Computed values

r2SCAN + SOC run on Sc2MnSi2 (space group C2/m) finished: magnetocrystalline anisotropy K = 0.13 MJ/m³, magnetic anisotropy energy (MAE) = 0.070 meV per magnetic atom
r2SCAN + SOC run on CuMnSbS4 (space group Imma) finished: magnetocrystalline anisotropy K = 0.26 MJ/m³, magnetic anisotropy energy (MAE) = 0.22 meV per magnetic atom, anisotropy field Ba = 2.0 T, magnetic hardness parameter κ = 1.71, theoretical limit of the magnetic energy product (BH)_max = 22 kJ/m³, spin-only saturation magnetization μ₀M_s = 0.33 T
r2SCAN + SOC run on indium vanadium telluride In2VTe4 (space group P-3m1) finished: magnetocrystalline anisotropy K = -0.21 MJ/m³, magnetic anisotropy energy (MAE) = -0.30 meV per magnetic atom
r2SCAN + SOC run on Zr-Nb-Co compound Zr3NbCo8 (space group R3m) finished: magnetocrystalline anisotropy K = 0.50 MJ/m³, magnetic anisotropy energy (MAE) = 0.064 meV per magnetic atom, anisotropy field Ba = 1.8 T, magnetic hardness parameter κ = 1.17, theoretical limit of the magnetic energy product (BH)_max = 92 kJ/m³, spin-only saturation magnetization μ₀M_s = 0.68 T
r2SCAN + SOC run on Ca3Co4Ga4 (space group I-43m) finished: magnetocrystalline anisotropy K = -0.55 MJ/m³, magnetic anisotropy energy (MAE) = -0.17 meV per magnetic atom
r2SCAN + SOC run on cementite-type tricobalt carbide finished: magnetocrystalline anisotropy K = 0.60 MJ/m³, magnetic anisotropy energy (MAE) = 0.045 meV per magnetic atom, anisotropy field Ba = 1.2 T, magnetic hardness parameter κ = 0.69, theoretical limit of the magnetic energy product (BH)_max = 320 kJ/m³, spin-only saturation magnetization μ₀M_s = 1.27 T
r2SCAN + SOC run on potassium manganese aluminum oxide KMnAlO4 (space group P2/m) finished: magnetocrystalline anisotropy K = 0.17 MJ/m³, magnetic anisotropy energy (MAE) = 0.093 meV per magnetic atom
r2SCAN + SOC run on Nb-Fe-Ni compound NbFeNi2 (space group I4/mmm) finished: magnetocrystalline anisotropy K = 0.24 MJ/m³, magnetic anisotropy energy (MAE) = 0.075 meV per magnetic atom, anisotropy field Ba = 1.2 T, magnetic hardness parameter κ = 1.07, theoretical limit of the magnetic energy product (BH)_max = 52 kJ/m³, spin-only saturation magnetization μ₀M_s = 0.51 T
r2SCAN + SOC run on Ni-Ir-Pd compound Ni4IrPd (space group P4/mmm) finished: magnetocrystalline anisotropy K = -3.66 MJ/m³, magnetic anisotropy energy (MAE) = -0.33 meV per magnetic atom, spin-only saturation magnetization μ₀M_s = 0.61 T
r2SCAN + SOC run on Y2Mn2B2C (space group C2/m) finished: magnetocrystalline anisotropy K = 0.91 MJ/m³, magnetic anisotropy energy (MAE) = 0.28 meV per magnetic atom, anisotropy field Ba = 5.6 T, magnetic hardness parameter κ = 2.61, theoretical limit of the magnetic energy product (BH)_max = 33 kJ/m³, spin-only saturation magnetization μ₀M_s = 0.41 T
r2SCAN + SOC run on Cr-Ni-Ir compound CrNi2Ir (space group I-4m2) finished: magnetocrystalline anisotropy K = 6.86 MJ/m³, magnetic anisotropy energy (MAE) = 1.0 meV per magnetic atom
r2SCAN + SOC run on Hf-Ni compound HfNi4 (space group P4/mmm) finished: magnetocrystalline anisotropy K = 0.28 MJ/m³, spin-only saturation magnetization μ₀M_s = 0.14 T
r2SCAN + SOC run on Fe2C (space group Pbcn) finished: magnetocrystalline anisotropy K = 0.94 MJ/m³, magnetic anisotropy energy (MAE) = 0.084 meV per magnetic atom, anisotropy field Ba = 1.5 T, magnetic hardness parameter κ = 0.68, theoretical limit of the magnetic energy product (BH)_max = 514 kJ/m³, spin-only saturation magnetization μ₀M_s = 1.61 T [measured: Fe2C (ε): saturation moment per atom = 1.15 μB]
r2SCAN + SOC run on Cr-Rh-Ir compound Cr2RhIr (space group Pmmm) finished: magnetocrystalline anisotropy K = 5.01 MJ/m³, magnetic anisotropy energy (MAE) = 0.85 meV per magnetic atom
r2SCAN + SOC run on Fe-Pd-Ag compound Fe3Pd12Ag (space group P4/mmm) finished: magnetocrystalline anisotropy K = -0.22 MJ/m³, magnetic anisotropy energy (MAE) = -0.11 meV per magnetic atom, spin-only saturation magnetization μ₀M_s = 0.70 T
r2SCAN + SOC run on V-Cr-Pt compound VCr2Pt8 (space group Immm) finished: magnetocrystalline anisotropy K = 3.62 MJ/m³, magnetic anisotropy energy (MAE) = 1.9 meV per magnetic atom
r2SCAN + SOC run on Zr-Ni-Au compound ZrNi8Au3 (space group R3m) finished: magnetocrystalline anisotropy K = 0.62 MJ/m³, magnetic anisotropy energy (MAE) = 0.075 meV per magnetic atom, anisotropy field Ba = 7.0 T, magnetic hardness parameter κ = 3.95, theoretical limit of the magnetic energy product (BH)_max = 10 kJ/m³, spin-only saturation magnetization μ₀M_s = 0.22 T
r2SCAN + SOC run on Zr-Ni-Zn compound Zr6NiZn5 (space group Immm) finished: magnetocrystalline anisotropy K = 0.021 MJ/m³, magnetic anisotropy energy (MAE) = 0.028 meV per magnetic atom, spin-only saturation magnetization μ₀M_s = 0.10 T
r2SCAN + SOC run on VCuSb (space group I4/mmm) finished: magnetocrystalline anisotropy K = 0.23 MJ/m³, magnetic anisotropy energy (MAE) = 0.072 meV per magnetic atom
r2SCAN + SOC run on LaMnSbO (space group P4/nmm) finished: magnetocrystalline anisotropy K = 0.59 MJ/m³, magnetic anisotropy energy (MAE) = 0.32 meV per magnetic atom
r2SCAN + SOC run on Mn3CoPt12 (space group P4/mmm) finished: magnetocrystalline anisotropy K = 0.71 MJ/m³, magnetic anisotropy energy (MAE) = 0.26 meV per magnetic atom, anisotropy field Ba = 2.1 T, magnetic hardness parameter κ = 1.11, theoretical limit of the magnetic energy product (BH)_max = 146 kJ/m³, spin-only saturation magnetization μ₀M_s = 0.86 T
r2SCAN + SOC run on Co-Ru-Ir compound Co2RuIr2 (space group P-3m1) finished: magnetocrystalline anisotropy K = 1.50 MJ/m³, magnetic anisotropy energy (MAE) = 0.30 meV per magnetic atom
r2SCAN + SOC run on lithium ruthenium fluoride LiRuF6 (space group R-3) finished: magnetocrystalline anisotropy K = -0.24 MJ/m³, magnetic anisotropy energy (MAE) = -0.15 meV per magnetic atom
r2SCAN + SOC run on W-Cr compound W3Cr13 (space group Amm2) finished: magnetocrystalline anisotropy K = 1.51 MJ/m³, magnetic anisotropy energy (MAE) = 0.16 meV per magnetic atom